{"formula": "hexagonal Nb4H3Se2S6", "sg": "P-6m2, #187", "xc": "DFT-HSE06", "calculated minimum vertical gap between the valence and conduction bands [eV]": 0.33}
{"formula": "triclinic C4H10K2O12P4Zn2", "sg": "P-1, #2", "xc": "DFT-HSE06", "calculated minimum vertical gap between the valence and conduction bands [eV]": 6.72, "bandgap calculated with spin–orbit coupling (SOC) [eV]": 6.72}
{"formula": "tetragonal PaK3F8", "sg": "I4/mmm, #139", "xc": "DFT-HSE06", "calculated minimum vertical gap between the valence and conduction bands [eV]": 6.77, "bandgap calculated with spin–orbit coupling (SOC) [eV]": 6.57, "calculated smallest same-k valence-to-conduction gap with SOC [eV]": 6.57}
{"formula": "trigonal LuHo2N3", "sg": "P-3m1, #164", "xc": "DFT-HSE06", "remark": "4f levels left out", "calculated minimum vertical gap between the valence and conduction bands [eV]": 1.43}
{"formula": "monoclinic VAg3O4", "xc": "DFT-HSE06", "calculated minimum vertical gap between the valence and conduction bands [eV]": 2.46}
{"formula": "Suzuki-type Li6MgBr8", "sg": "Fm-3m", "xc": "DFT-HSE06", "calculated minimum vertical gap between the valence and conduction bands [eV]": 5.97, "density [g/cm3]": 3.51, "energy relative to competing phases [meV/atom]": 21}
{"formula": "rhombohedral NaN3", "sg": "R-3m, #166", "xc": "DFT-HSE06", "calculated minimum vertical gap between the valence and conduction bands [eV]": 5.81, "bandgap calculated with spin–orbit coupling (SOC) [eV]": 5.34}
{"formula": "monoclinic Ga2ZnSiS6", "sg": "Cc, #9", "xc": "r2SCAN+rVV10", "calculated minimum vertical gap between the valence and conduction bands [eV]": 1.70}
{"formula": "monoclinic Al4Y2Ba6O15", "sg": "P2/c, #13", "xc": "DFT-HSE06", "calculated minimum vertical gap between the valence and conduction bands [eV]": 5.55, "bandgap calculated with spin–orbit coupling (SOC) [eV]": 5.56}
{"formula": "monoclinic ZrAuTlTe3", "sg": "P2_1/m, #11", "xc": "r2SCAN+rVV10", "calculated minimum vertical gap between the valence and conduction bands [eV]": 0.44, "bandgap calculated with spin–orbit coupling (SOC) [eV]": 0.21}
{"formula": "triclinic C20H16N14Ni", "sg": "P-1, #2", "xc": "DFT-HSE06", "calculated minimum vertical gap between the valence and conduction bands [eV]": 3.62}
{"formula": "rhombohedral TlRuP2O8", "sg": "R-3, #148", "xc": "DFT-r2SCAN", "calculated minimum vertical gap between the valence and conduction bands [eV]": 0.80, "bandgap calculated with spin–orbit coupling (SOC) [eV]": 0.69}